Simulation summary

crystal & space group & system & functional & softest optical mode frequency at q = 0 (negative if unstable) [cm^-1] \\
\hline
2H-CuAlO2 & P6_3/mmc, #194 & (10-10) biaxial strain, ε = +1.6% & HSEsol & 79.68 \\